{"compound": "CoIn2SnO6", "space_group": "R3", "method": "r2SCAN+U and HSE06", "highest longitudinal piezoelectric constant e [C/m2]": 0.94, "highest longitudinal piezoelectric charge constant d [pC/N]": 4.5, "largest shear piezoelectric strain coefficient [pC/N]": 4.3, "magnitude of the hydrostatic piezoelectric strain constant [pC/N]": 3.9, "maximum longitudinal piezoelectric voltage coefficient [mV m/N]": 34.4, "largest electromechanical coupling k_t² [%]": 3.0}
{"compound": "chalcopyrite silver aluminum selenide", "method": "DFT (r2SCAN)", "highest longitudinal piezoelectric constant e [C/m2]": 0.24, "highest longitudinal piezoelectric charge constant d [pC/N]": 5.6, "largest shear piezoelectric strain coefficient [pC/N]": 13.1, "magnitude of the hydrostatic piezoelectric strain constant [pC/N]": 0.0, "maximum longitudinal piezoelectric voltage coefficient [mV m/N]": 72.0, "largest electromechanical coupling k_t² [%]": 0.9}
{"compound": "BiFe2ScO6", "space_group": "R3", "method": "r2SCAN+U and HSE06", "highest longitudinal piezoelectric constant e [C/m2]": 1.92, "highest longitudinal piezoelectric charge constant d [pC/N]": 8.1, "largest shear piezoelectric strain coefficient [pC/N]": 12.0, "magnitude of the hydrostatic piezoelectric strain constant [pC/N]": 10.7, "maximum longitudinal piezoelectric voltage coefficient [mV m/N]": 33.2, "largest electromechanical coupling k_t² [%]": 7.5}